DFT results

According to r2SCAN, Zn3WN4 (Pmn21) has a S$_{vib}$ at 50 K of 11.2 J/(mol K), a S$_{vib}$ at 100 K of 44.8 J/(mol K), a S$_{vib}$ at 200 K of 110.4 J/(mol K), a S$_{vib}$ at 298 K of 164.8 J/(mol K), a S$_{vib}$ at 600 K of 283.2 J/(mol K) and a S$_{vib}$ at 1000 K of 379.2 J/(mol K).
At the r2SCAN level, rhombohedral AlTa$_3$P$_6$O$_{24}$ (R3) shows a S$_{vib}$ at 50 K of 44 J/(mol K), a S$_{vib}$ at 100 K of 139 J/(mol K), a S$_{vib}$ at 200 K of 354 J/(mol K), a S$_{vib}$ at 298 K of 541 J/(mol K), a S$_{vib}$ at 600 K of 986 J/(mol K) and a S$_{vib}$ at 1000 K of 1377 J/(mol K).
At the r2SCAN level, YbZn2P2 (P-3m1) shows a S$_{vib}$ at 50 K of 18.5 J/(mol K), a S$_{vib}$ at 100 K of 57.0 J/(mol K), a S$_{vib}$ at 200 K of 121.0 J/(mol K), a S$_{vib}$ at 298 K of 165.5 J/(mol K), a S$_{vib}$ at 600 K of 249.0 J/(mol K) and a S$_{vib}$ at 1000 K of 312.0 J/(mol K).
At the r2SCAN+rVV10 level, Zn3Al2Te6 (R3) shows a S$_{vib}$ at 50 K of 73 J/(mol K), a S$_{vib}$ at 100 K of 178 J/(mol K), a S$_{vib}$ at 200 K of 330 J/(mol K), a S$_{vib}$ at 298 K of 431 J/(mol K), a S$_{vib}$ at 600 K of 617 J/(mol K) and a S$_{vib}$ at 1000 K of 757 J/(mol K).
At the r2SCAN+U level, cubic UNiBa$_2$O$_6$ (Fm$\bar{3}$m) shows a S$_{vib}$ at 50 K of 24 J/(mol K), a S$_{vib}$ at 100 K of 80 J/(mol K), a S$_{vib}$ at 200 K of 183 J/(mol K), a S$_{vib}$ at 298 K of 262 J/(mol K), a S$_{vib}$ at 600 K of 421 J/(mol K) and a S$_{vib}$ at 1000 K of 544 J/(mol K).
At the r2SCAN level, monoclinic Sr$_3$B$_2$S$_6$ (C2/c) shows a S$_{vib}$ at 50 K of 34 J/(mol K), a S$_{vib}$ at 100 K of 108 J/(mol K), a S$_{vib}$ at 200 K of 229 J/(mol K), a S$_{vib}$ at 298 K of 315 J/(mol K), a S$_{vib}$ at 600 K of 487 J/(mol K) and a S$_{vib}$ at 1000 K of 623 J/(mol K).
According to r2SCAN, rhombohedral B$_6$P (R$\bar{3}$m) has a S$_{vib}$ at 50 K of 0.0 J/(mol K), a S$_{vib}$ at 100 K of 2.8 J/(mol K), a S$_{vib}$ at 200 K of 18.9 J/(mol K), a S$_{vib}$ at 298 K of 43.4 J/(mol K), a S$_{vib}$ at 600 K of 121.1 J/(mol K) and a S$_{vib}$ at 1000 K of 198.1 J/(mol K).
At the r2SCAN+rVV10 level, rhombohedral Ba$_2$PCl (R$\bar{3}$m) shows a S$_{vib}$ at 50 K of 26.8 J/(mol K), a S$_{vib}$ at 100 K of 70.8 J/(mol K), a S$_{vib}$ at 200 K of 130.4 J/(mol K), a S$_{vib}$ at 298 K of 168.4 J/(mol K), a S$_{vib}$ at 600 K of 236.8 J/(mol K) and a S$_{vib}$ at 1000 K of 287.6 J/(mol K).
At the r2SCAN level, AgPd2S3 (P-3m1) shows a S$_{vib}$ at 50 K of 25.2 J/(mol K), a S$_{vib}$ at 100 K of 66.6 J/(mol K), a S$_{vib}$ at 200 K of 138.6 J/(mol K), a S$_{vib}$ at 298 K of 190.2 J/(mol K), a S$_{vib}$ at 600 K of 289.8 J/(mol K) and a S$_{vib}$ at 1000 K of 364.8 J/(mol K).
At the r2SCAN+U level, monoclinic MnMgP$_2$O$_7$ (C2) shows a S$_{vib}$ at 100 K of 41 J/(mol K), a S$_{vib}$ at 200 K of 112 J/(mol K), a S$_{vib}$ at 298 K of 175 J/(mol K), a S$_{vib}$ at 600 K of 322 J/(mol K) and a S$_{vib}$ at 1000 K of 449 J/(mol K).
According to r2SCAN, orthorhombic AgSCN has a S$_{vib}$ at 50 K of 28.8 J/(mol K), a S$_{vib}$ at 100 K of 58.8 J/(mol K), a S$_{vib}$ at 200 K of 102.0 J/(mol K), a S$_{vib}$ at 298 K of 132.0 J/(mol K), a S$_{vib}$ at 600 K of 190.8 J/(mol K) and a S$_{vib}$ at 1000 K of 237.2 J/(mol K). In the lab, AgSCN (C2/c) shows a standard entropy of 131 J/(mol K) (298 K).
According to r2SCAN, tetragonal Ru$_2$LaGe$_2$ (I4/mmm) has a S$_{vib}$ at 50 K of 16.5 J/(mol K), a S$_{vib}$ at 100 K of 55.5 J/(mol K), a S$_{vib}$ at 200 K of 121.0 J/(mol K), a S$_{vib}$ at 298 K of 166.5 J/(mol K), a S$_{vib}$ at 600 K of 250.5 J/(mol K) and a S$_{vib}$ at 1000 K of 313.5 J/(mol K).
According to r2SCAN+rVV10, AgCd2AlSe4 (I-42m) has a S$_{vib}$ at 50 K of 64.0 J/(mol K), a S$_{vib}$ at 100 K of 140.0 J/(mol K), a S$_{vib}$ at 200 K of 251.2 J/(mol K), a S$_{vib}$ at 298 K of 324.0 J/(mol K), a S$_{vib}$ at 600 K of 459.2 J/(mol K) and a S$_{vib}$ at 1000 K of 560.0 J/(mol K).
According to r2SCAN, Sm2O2Se (P-3m1) has a S$_{vib}$ at 50 K of 11.0 J/(mol K), a S$_{vib}$ at 100 K of 41.0 J/(mol K), a S$_{vib}$ at 200 K of 95.5 J/(mol K), a S$_{vib}$ at 298 K of 136.5 J/(mol K), a S$_{vib}$ at 600 K of 217.0 J/(mol K) and a S$_{vib}$ at 1000 K of 279.5 J/(mol K).
According to r2SCAN, Mg4NF5 (C2/m) has a S$_{vib}$ at 50 K of 7 J/(mol K), a S$_{vib}$ at 100 K of 37 J/(mol K), a S$_{vib}$ at 200 K of 118 J/(mol K), a S$_{vib}$ at 298 K of 190 J/(mol K), a S$_{vib}$ at 600 K of 344 J/(mol K) and a S$_{vib}$ at 1000 K of 467 J/(mol K).
At the r2SCAN level, orthorhombic NiSc$_3$C$_4$ (Immm) shows a S$_{vib}$ at 50 K of 2.4 J/(mol K), a S$_{vib}$ at 100 K of 18.4 J/(mol K), a S$_{vib}$ at 200 K of 72.0 J/(mol K), a S$_{vib}$ at 298 K of 124.0 J/(mol K), a S$_{vib}$ at 600 K of 240.0 J/(mol K) and a S$_{vib}$ at 1000 K of 335.2 J/(mol K).
At the r2SCAN+U level, orthorhombic Fe$_2$Ca$_2$O$_7$ (Imma) shows a S$_{vib}$ at 50 K of 9 J/(mol K), a S$_{vib}$ at 100 K of 41 J/(mol K), a S$_{vib}$ at 200 K of 126 J/(mol K), a S$_{vib}$ at 298 K of 204 J/(mol K), a S$_{vib}$ at 600 K of 371 J/(mol K) and a S$_{vib}$ at 1000 K of 505 J/(mol K).
At the r2SCAN level, orthorhombic Mn$_2$LaSiN (Cmcm) shows a S$_{vib}$ at 50 K of 8.0 J/(mol K), a S$_{vib}$ at 100 K of 34.5 J/(mol K), a S$_{vib}$ at 200 K of 88.5 J/(mol K), a S$_{vib}$ at 298 K of 129.5 J/(mol K), a S$_{vib}$ at 600 K of 210.5 J/(mol K) and a S$_{vib}$ at 1000 K of 273.0 J/(mol K).
According to r2SCAN+U, tetragonal MnZnO$_2$ (I$\bar{4}$2d) has a S$_{vib}$ at 50 K of 7.6 J/(mol K), a S$_{vib}$ at 100 K of 26.0 J/(mol K), a S$_{vib}$ at 200 K of 61.6 J/(mol K), a S$_{vib}$ at 298 K of 91.2 J/(mol K), a S$_{vib}$ at 600 K of 153.2 J/(mol K) and a S$_{vib}$ at 1000 K of 202.4 J/(mol K).
At the r2SCAN level, rhombohedral RhAg$_6$F$_{12}$ (R$\bar{3}$) shows a S$_{vib}$ at 50 K of 91 J/(mol K), a S$_{vib}$ at 100 K of 238 J/(mol K), a S$_{vib}$ at 200 K of 469 J/(mol K), a S$_{vib}$ at 298 K of 633 J/(mol K), a S$_{vib}$ at 600 K of 946 J/(mol K) and a S$_{vib}$ at 1000 K of 1184 J/(mol K).
At the r2SCAN level, tetragonal WSi$_2$ (I4/mmm) shows a S$_{vib}$ at 50 K of 2.1 J/(mol K), a S$_{vib}$ at 100 K of 12.3 J/(mol K), a S$_{vib}$ at 200 K of 40.2 J/(mol K), a S$_{vib}$ at 298 K of 63.6 J/(mol K), a S$_{vib}$ at 600 K of 111.6 J/(mol K) and a S$_{vib}$ at 1000 K of 148.8 J/(mol K). When it is measured, the standard entropy is 15.3 cal/(mol K) (298 K).
At the r2SCAN level, rhombohedral Sc$_4$SeS$_2$ (R$\bar{3}$m) shows a S$_{vib}$ at 50 K of 11.9 J/(mol K), a S$_{vib}$ at 100 K of 52.5 J/(mol K), a S$_{vib}$ at 200 K of 134.4 J/(mol K), a S$_{vib}$ at 298 K of 194.6 J/(mol K), a S$_{vib}$ at 600 K of 310.8 J/(mol K) and a S$_{vib}$ at 1000 K of 398.3 J/(mol K).
At the r2SCAN+U level, rhombohedral SnIn$_2$MnO$_6$ (R3) shows a S$_{vib}$ at 50 K of 12 J/(mol K), a S$_{vib}$ at 100 K of 48 J/(mol K), a S$_{vib}$ at 200 K of 131 J/(mol K), a S$_{vib}$ at 298 K of 202 J/(mol K), a S$_{vib}$ at 600 K of 355 J/(mol K) and a S$_{vib}$ at 1000 K of 477 J/(mol K).
At the r2SCAN level, monoclinic Li$_3$BN$_2$ shows a S$_{vib}$ at 50 K of 1.8 J/(mol K), a S$_{vib}$ at 100 K of 12.6 J/(mol K), a S$_{vib}$ at 200 K of 47.4 J/(mol K), a S$_{vib}$ at 298 K of 82.2 J/(mol K), a S$_{vib}$ at 600 K of 163.8 J/(mol K) and a S$_{vib}$ at 1000 K of 233.4 J/(mol K).